DFT results

[r²SCAN] tetragonal GeSi4 (I41/a, No. 88): calculated energy band gap = 0.76 eV; vs lab value: Si0.8Ge0.2 (alloy, amorphous): optical gap 1.62 eV (film, hydrogenated (a-Si1-xGex:H), glow discharge)
[r²SCAN+rVV10] a-Zn0.54Ge0.3Sn0.16O1.46 (remark: a learned potential made the glass): mass density (ρ) = 5.41 g/cm³
[r²SCAN] tetragonal Fe2PdCu (P4mm, No. 99), (1 0 0) face: surface formation energy = 1.98 J m⁻²
[r²SCAN] tetragonal ScRhGa5 (P4/mmm, No. 123): resistivity at 300 K with current parallel to a = 15 micro-ohm cm, c-axis resistivity at 300 K = 22 micro-ohm cm